First-principles data

With r2SCAN, we obtain for CdIn2GeN4 (space group I-42m) a frequency of the strongest IR mode of 520 cm^-1, a band strength A of the most intense IR absorption of 3411 km/mol, a total IR intensity of 7978 km/mol and a maximum polar-mode LO frequency ω<sub>LO</sub> of 713 cm^-1.

Calculations on Ga<sub>5</sub>As<sub>3</sub>Se<sub>3</sub> (space group Pmm2) with r2SCAN+rVV10 and r2SCAN yield a frequency of the strongest IR mode of 264 cm^-1, a band strength A of the most intense IR absorption of 401 km/mol, a total IR intensity of 2155 km/mol and a maximum polar-mode LO frequency ω<sub>LO</sub> of 299 cm^-1.

Calculations on BaCo(CO<sub>3</sub>)F<sub>2</sub> (space group P6<sub>3</sub>) with r2SCAN+U and HSE06 yield a frequency of the strongest IR mode of 1459 cm^-1, a band strength A of the most intense IR absorption of 2901 km/mol, a total IR intensity of 4269 km/mol and a maximum polar-mode LO frequency ω<sub>LO</sub> of 1545 cm^-1.

With r2SCAN, we obtain for SrCuGaF6 (space group C2) a frequency of the strongest IR mode of 465 cm^-1, a band strength A of the most intense IR absorption of 280 km/mol, a total IR intensity of 1876 km/mol and a maximum polar-mode LO frequency ω<sub>LO</sub> of 558 cm^-1.

With r2SCAN, we obtain for Zn<sub>2</sub>VN<sub>3</sub> (space group Cmc2<sub>1</sub>) a frequency of the strongest IR mode of 727 cm^-1, a band strength A of the most intense IR absorption of 2373 km/mol, a total IR intensity of 8595 km/mol and a maximum polar-mode LO frequency ω<sub>LO</sub> of 872 cm^-1.

With r2SCAN, we obtain for RbAu(IO<sub>3</sub>)<sub>4</sub> (space group C2) a frequency of the strongest IR mode of 641 cm^-1, a band strength A of the most intense IR absorption of 1970 km/mol, a total IR intensity of 9619 km/mol and a maximum polar-mode LO frequency ω<sub>LO</sub> of 830 cm^-1.

With r2SCAN+rVV10 and r2SCAN, we obtain for KBiSe2 (space group R-3m) a frequency of the strongest IR mode of 62 cm^-1, a band strength A of the most intense IR absorption of 592 km/mol, a total IR intensity of 1226 km/mol and a maximum polar-mode LO frequency ω<sub>LO</sub> of 194 cm^-1.

Calculations on KAsF6 (space group R-3) with r2SCAN yield a frequency of the strongest IR mode of 674 cm^-1, a band strength A of the most intense IR absorption of 618 km/mol, a total IR intensity of 1448 km/mol and a maximum polar-mode LO frequency ω<sub>LO</sub> of 734 cm^-1.

With r2SCAN, we obtain for TeO2 (space group P-1) a frequency of the strongest IR mode of 239 cm^-1, a band strength A of the most intense IR absorption of 384 km/mol, a total IR intensity of 3063 km/mol and a maximum polar-mode LO frequency ω<sub>LO</sub> of 756 cm^-1.

Calculations on gadolinium oxyorthosilicate (space group P2<sub>1</sub>/c) with PBEsol yield a frequency of the strongest IR mode of 912 cm^-1, a band strength A of the most intense IR absorption of 729 km/mol, a total IR intensity of 6438 km/mol and a maximum polar-mode LO frequency ω<sub>LO</sub> of 1025 cm^-1.

With r2SCAN+rVV10 and r2SCAN, we obtain for lead(II) oxide (space group Pmn2<sub>1</sub>) a frequency of the strongest IR mode of 158 cm^-1, a band strength A of the most intense IR absorption of 780 km/mol, a total IR intensity of 1855 km/mol and a maximum polar-mode LO frequency ω<sub>LO</sub> of 535 cm^-1.

Calculations on KLaSi(CN<sub>2</sub>)<sub>4</sub> (space group P2<sub>1</sub>2<sub>1</sub>2) with r2SCAN yield a frequency of the strongest IR mode of 2173 cm^-1, a band strength A of the most intense IR absorption of 6675 km/mol, a total IR intensity of 18429 km/mol and a maximum polar-mode LO frequency ω<sub>LO</sub> of 2286 cm^-1.